| Formula | Space group | Theory | Result |
|---|---|---|---|
| Na₂MgGeSe₄ | #121 | DFT (r2SCAN) | hull distance 19 meV per atom; atomization energy per atom 3.26 eV per atom; density ρ 4.00 g/cc |
| C₆H₆CaCl₂N₂O | #7 | r2SCAN+rVV10 | hull distance 167 meV per atom; atomization energy per atom 4.95 eV per atom; density ρ 1.66 g/cc |
| Ag₃(SO₄)F | #215 | DFT (r2SCAN) | hull distance 7 meV per atom; atomization energy per atom 3.66 eV per atom; density ρ 5.85 g/cc |
| Ce₃NpO₈ | #166 | DFT (r2SCAN) | hull distance 1 meV per atom; atomization energy per atom 6.96 eV per atom; density ρ 8.13 g/cc; formation energy per atom including spin-orbit coupling -3.719 eV per atom |